[revPBE+D3(BJ)] MgZn5O6 (Cm), Cu substituting for Zn (site 5 of 5), 1 in 15: net spin moment of the cell = 1 μB, largest spin moment on one atom = 0.569 μB
[HSE06 hybrid DFT] monoclinic Cs2SiTe3 (C2/m, #12): calculated least direct gap = 1.95 eV
[DFT (PBEsol)] TiRuAgGa (I-4m2): energy of formation = -0.25 eV/atom
[a calculation of effective masses (r2SCAN on HSE06's structure, without spin-orbit coupling)] K2BeZnP2 (Pmmn): mean hole mass = 0.37 mₑ, density-of-states mass of the electrons = 1.24 mₑ, electron mass in the lightest direction = 0.42 mₑ, electron mass in the heaviest direction = 0.81 mₑ, electrons' distance to the next band at their edge = 0.06 eV, density-of-states mass of the holes = 0.93 mₑ
[r2SCAN meta-GGA] trigonal Ti3VAlSiC2 (P3m1, #156): density = 4.44 g/cm³, cohesive energy = 6.05 eV/atom, states at Fermi level = 0.33 per eV per atom
[DFT (PBEsol)] cubic TiWRuAl (F-43m, #216): density of states within about 0.2 eV of the Fermi level = 1.250 states/eV per atom, mean Fermi velocity = 2.927 10⁵ m/s
[DFT (PBEsol)] cubic zinc telluride, at 1.5 GPa: lattice constant a = 6.013 Å, density = 5.895 g/cm³, mean distance to the nearest neighbour = 2.604 Å, shortest distance from Zn to its first shell of neighbours = 2.604 Å, longest distance from Zn to its first shell of neighbours = 2.604 Å, change in volume = -2.703 %; vs experiment: ZnTe (F-43m) at ambient pressure: density 5.72 g/cm³; ZnTe (zincblende, F-43m) at ambient pressure: a = 6.09 Å (300 K)
[DFT (PBEsol)] tetragonal Cs2SnBr2Cl4 (I4/mmm, #139): mean electron mass = 0.47 m_e
[DFT (PBEsol)] TiTaNb2C4 (I-4m2): energy of formation = -0.75 eV/atom
[DFT (PBEsol)] trigonal Ga3N2As (P3m1, #156): resistivity times mean free path, ρλ (along c) = 72.25 10⁻¹⁶ Ω m²
[DFT (PBEsol)] rhombohedral ZrCuAl2 (R-3m, #166): density = 5.49 g/cm³, states at Fermi level = 0.27 per eV per atom
[r2SCAN meta-GGA] triclinic Na5Ir2HF12 (P1, #1): highest vibration at Γ, without the longitudinal shift = 1652 cm⁻¹, frequency of the strongest infrared line = 1652 cm⁻¹, share of the strongest infrared line in the strength of all = 56 %, strength of the strongest infrared line = 4731 km/mol per formula unit, strength per volume of all the infrared lines = 33.00 km/mol per Å³